With PET-OMAD-S (machine-learned potential), we obtain for rhombohedral Pb4S3Se [R-3m] a volume of the conventional unit cell (hexagonal axes) of 633.2 Å³ and a number of formula units Z of 3.
With r²SCAN+rVV10, we obtain for hexagonal RbKAgSeCl [P63mc] a unit cell volume (10 atoms) of 296.9 Å³.
Calculations on orthorhombic Ag2SnTiS4 [Pmn21] with DFT-LDA yield a conventional cell volume (16 atoms) of 358.3 Å³.
Calculations on orthorhombic Si2CN4 [Aea2] with HISS yield a unit cell volume of 365.4 Å³ and a number of atoms in the cell of 28.
With r²SCAN+rVV10, we obtain for K2TiAs2 [Ibam] a cell volume of 614.2 Å³ and a number of formula units Z of 4.
Calculations on monoclinic Fe3ScO6 [C2/c] with HSE06 hybrid DFT yield a unit-cell volume (80 atoms) of 900.8 Å³.
With r2SCAN meta-GGA, we obtain for orthorhombic Sc2InGaN4 [Amm2] a conventional cell volume of 224.3 Å³ and a number of atoms in the cell of 16.
Calculations on rhombohedral La2PaPO4 [R-3m] with r2SCAN meta-GGA yield a cell volume V (hexagonal axes) of 832.3 Å³, a number of atoms in the cell of 48 and a volume per atom of 17.34 Å³.
With r2SCAN meta-GGA, we obtain for LuAsO4 [I41/amd] a volume of the conventional unit cell (24 atoms) of 303.6 Å³.
Calculations on orthorhombic CsZnScSe3 [Cmcm] with r²SCAN+rVV10 yield a conventional cell volume of 659.8 Å³ and a number of formula units Z of 4.
With r2SCAN meta-GGA, we obtain for tetragonal Mn2Al2Si [P4/nmm] a unit cell volume of 138.0 Å³ and a number of atoms in the cell of 10.
With PET-OMat-S (machine-learned potential), we obtain for orthorhombic La3Cu [Pnma] a unit-cell volume (16 atoms) of 498.6 Å³ and a volume per atom of 31.16 Å³.
Calculations on Hf2NiPt [Amm2] with r2SCAN meta-GGA yield a unit cell volume (Z = 2) of 139.6 Å³.
With PET-OMat-S (machine-learned potential), we obtain for tetragonal ordered In0.75Ga0.25Te [I422] a cell volume of 521.2 Å³, a number of atoms in the cell of 16 and a volume per atom of 32.58 Å³.
With r2SCAN meta-GGA, we obtain for orthorhombic BaPt5Sn3 [Cmcm] a unit cell volume of 783.4 Å³, a number of atoms in the cell of 36 and a volume per atom of 21.76 Å³.
With DFT-LDA, we obtain for rhombohedral Cu5Ge [R32] a unit cell volume (hexagonal axes, 18 atoms) of 207.7 Å³.
With DFT-LDA, we obtain for cubic ScZrNi2 [Fm-3m] a volume of the conventional unit cell of 240.8 Å³ and a number of atoms in the cell of 16.
Calculations on trigonal ordered CdS0.5Se0.5 [P3m1] with PET-OMat-S (machine-learned potential) yield a volume of the unit cell of 112.0 Å³, a number of atoms in the cell of 4 and a volume per atom of 28.00 Å³.
With HSE06+D3(BJ), we obtain for monoclinic Bi2S2ICl [Pm] a unit cell volume of 175.9 Å³, a number of formula units Z of 1 and a volume per atom of 29.31 Å³.
Calculations on Ca3PCl3 [Pm-3m] with mBEEF yield a conventional cell volume (7 atoms) of 188.8 Å³.
With PET-OMAD-S (machine-learned potential), we obtain for A15 Nb3Ir a volume of the unit cell of 133.8 Å³ and a number of atoms in the cell of 8.
Calculations on orthorhombic Mn2CoSn3 [Cmmm] with r2SCAN meta-GGA yield a cell volume of 232.0 Å³, a number of atoms in the cell of 12 and a volume per atom of 19.33 Å³.
With SevenNet-l3i5 (machine-learned potential), we obtain for Mn3Si [Fm-3m] a conventional cell volume (16 atoms) of 179.0 Å³.
Calculations on tetragonal URuPN [P4/nmm] with r2SCAN meta-GGA yield a volume of the unit cell of 123.4 Å³ and a number of formula units Z of 2.